Computed values

With HSE06 with spin-orbit coupling, we obtain for Hg2PoTe [Cmmm, #65] an E_inv (HSE06, negative for inverted bands) of -0.45 eV.